Calculated properties

crystal	space group	case	method	remark	result
AlHf<sub>4</sub>N<sub>3</sub>	Pm-3m, No. 221	-	r2SCAN	-	elastic shear modulus 119 GPa; Young's modulus of elasticity 296 GPa
ScHfCu4	P4/mmm	-	PET-MAD-S 1.6 (machine-learned potential)	-	min. optical phonon freq. at Γ (imag. as negative) 76.13 cm⁻¹
Ta3Cr3N	Fd-3m	-	r2SCAN	-	phonon cutoff frequency 597 cm⁻¹; average phonon frequency 246 cm⁻¹; Debye temperature from the mean phonon frequency 471 K; largest phonon band gap 189 cm⁻¹; ZPVE 45.7 meV per atom; c<sub>v</sub> at 298 K 0.213 J/g·K
Ni4GeSi3	P21/m	dilute B solute on Si's site	r2SCAN	with a chemical potential of -0.31 eV for the replaced atom	solution enthalpy referenced to the pure solute element 1.10 eV
Ag<sub>2</sub>AlGaS<sub>4</sub>	I-4, No. 82	-	r2SCAN	-	theoretical band gap 2.0 eV
F<sub>5</sub>OV<sub>2</sub>	P1, No. 1	-	r²SCAN+U	-	mean Bader atomic volume of vanadium 7.3 Å3; mean Bader atomic volume of oxygen 14.8 Å3; mean Bader atomic volume of fluorine 14.0 Å3
Ag<sub>2</sub>HgSiTe<sub>4</sub>	I-42m, No. 121	300 K	r²SCAN+rVV10	-	phonon frequency below which 50% of the heat is carried for a grain size of 100 nm 24 cm⁻¹; phonon frequency below which 90% of the heat is carried for a grain size of 100 nm 81 cm⁻¹
As<sub>2</sub>Bi<sub>2</sub>Ca<sub>3</sub>Pd<sub>4</sub>	P-3m1, No. 164	-	r2SCAN	-	volume 22 Å³ per atom
CN<sub>2</sub>OSr<sub>2</sub>	R-3m, No. 166	F substitutional on O, growth conditions most conducive to defect formation	r²SCAN with HSE06 band edges	further charges may be stable	defect formation energy at mid-gap -0.41 eV
BiFS<sub>2</sub>Sr	P4/nmm, No. 129	S vacancy, 2c site (0.25, 0.25, 0.81), most favorable growth conditions for this defect	r²SCAN+rVV10 with HSE06 band edges	further charges may be stable; By its imaginary polar vibration the perfect crystal would distort at 0 K, and these numbers are for the undistorted form	defect formation energy at mid-gap 0.10 eV
Br<sub>6</sub>GdPu	C2, No. 5	-	r²SCAN+rVV10	-	opposite-spin valence band edge below the VBM 1.58 eV; CBM offset between the two spin channels 1.44 eV
Ca2Pd3O8	C2/m	-	r2SCAN	-	dimensionless Fröhlich coupling strength for electrons 1.62; conduction-band polaron binding energy 99 meV; electron polaron mass 2.8 m_0; average ħω_LO 60 meV
ordered Ga<sub>0.25</sub>Al<sub>0.75</sub>N	C2/m, No. 12	-	r²SCAN+D4	doubtful	hole eff. mass (directional harmonic avg.) 0.806 m_0
SnSi7	Pmm2	at 1.5 GPa	r2SCAN	-	distance from Sn to its farthest first-shell neighbor 2.554 Å; change in cell volume -1.642 %
tantalum(100) (Im-3m) on hafnium oxide (010) (Pbca)	-	-	r²SCAN+rVV10	-	shortest film–substrate distance 2.12 Å; interface dipole 0.25 eV
GdC2	C2/c	-	PBEsol+SOC	-	largest atomic spin magnetic moment 6.692 μ_B; largest absolute orbital contribution to an atom's magnetic moment 0.042 μ_B
In<sub>5</sub>Th<sub>3</sub>	Cmcm, No. 63	-	r2SCAN	-	d<sub>NN</sub>(In–In) 2.99 Å; nearest-neighbour Th–In distance 3.17 Å
BrPoSc	Pmmn, No. 59	-	r²SCAN+rVV10	-	average self-force constant of Sc 95 N/m; average self-force constant of Po 88 N/m; average self-force constant of Br 58 N/m
Hf<sub>2</sub>Sc<sub>5</sub>Zr<sub>4</sub>	C2/m, No. 12	-	r2SCAN	-	N(E<sub>F</sub>) 1.22 per eV per atom
BaYSe2F	P4/mmm	holes	r²SCAN + SOC	-	highest power factor normalised by the relaxation time at 300 K 10 ×10¹⁰ W/(m K² s); highest power factor normalised by the relaxation time at 600 K 33 ×10¹⁰ W/(m K² s); highest power factor normalised by the relaxation time at 900 K 58 ×10¹⁰ W/(m K² s)
LiTeO2Cl	P21/m	-	r²SCAN+rVV10	-	conduction-band effective mass 0.98 m_0
(1 0 0)-oriented BiPd<sub>4</sub>Pt<sub>4</sub> surface	I4/mmm, No. 139	16.9 Å thick	BEEF-vdW	-	work function 5.1 eV
CoNi<sub>4</sub>Zn<sub>3</sub>	P4/mmm, No. 123	-	r2SCAN	-	nearest-neighbour Co–Ni distance 2.44 Å; nearest-neighbour Ni–Zn distance 2.49 Å
GdAuO3	Pbcm	-	r2SCAN	-	heat of formation -2.0 eV atom⁻¹
B<sub>2</sub>O<sub>4</sub>Sr	P2<sub>1</sub>/c, No. 14	-	r2SCAN	without LO-TO splitting	highest phonon wavenumber at q = 0 (without LO–TO splitting) 1199 cm⁻¹
Cl<sub>6</sub>Cs<sub>2</sub>Nb	I4/mmm, No. 139	-	HSE06	-	theoretical E<sub>g</sub>^dir 1.64 eV
β-AsPd<sub>2</sub>	-	-	r2SCAN	-	resistivity–mean free path product along the worst axis 16.2 ×10⁻¹⁶ Ω m²
ClNdTe	P4/nmm, No. 129	free holes	r²SCAN + SOC	The undoped crystal's own electrons and holes change the coefficient by 10 μV/K or more up to 10¹⁸ per cm³ at 600 K and up to 10¹⁹ at 900 K, and the second set's often at heavier doping and lower temperature too. Those values hang on the gap, and on giving electrons and holes the same relaxation time. r2SCAN usually makes a gap too narrow. In the DFT code and without spin-orbit coupling, HSE06 gives these bands a gap of 1.00 eV	highest power factor normalised by the relaxation time at 300 K 3.9 ×10¹⁰ W/(m K² s); highest power factor normalised by the relaxation time at 600 K 12 ×10¹⁰ W/(m K² s); highest power factor normalised by the relaxation time at 900 K 20 ×10¹⁰ W/(m K² s)
(1 0 0)-oriented Ge<sub>2</sub>LuMn<sub>2</sub> surface	I4/mmm, No. 139	5.8 Å thick	PBEsol+DMFT	-	long-time d-shell moment in the paramagnet (maximum over sites) 2.965 μ_B; maximum equal-time d-shell moment 3.239 μ_B
BaPb<sub>3</sub>Te<sub>4</sub>	Cmmm, No. 65	-	r²SCAN+rVV10, without spin-orbit coupling, at 300 K	-	m*<sub>DOS</sub>,e 0.31 m_0; DOS effective mass m<sub>d</sub>* for holes 1.31 m_0
Al<sub>2</sub>Cu<sub>15</sub>La<sub>2</sub>	R-3m, No. 166	-	r2SCAN	-	ω<sub>p</sub> 3.56 eV; root-mean-square Fermi velocity 3.53 ×10⁵ m/s; resistivity–mean free path product (ρλ) 15.1 ×10⁻¹⁶ Ω m²; plasma frequency along the direction where it is lowest 3.34 eV; largest principal value of ω<sub>p</sub> 3.96 eV; ρλ along the most favorable axis 13.0 ×10⁻¹⁶ Ω m²
Mn2Cu4InSn	R-3m	-	r2SCAN	-	n(Mn 3d) per atom summed over filled states 5.6; occupied Mn 3d band centre relative to E<sub>F</sub> -3.38 eV; n(Cu 3d) per atom summed over filled states 9.8; occupied Cu 3d band centre relative to E<sub>F</sub> -3.62 eV; n(In 5s) per atom summed over filled states 1.3; occupied In 5s band centre relative to E<sub>F</sub> -6.86 eV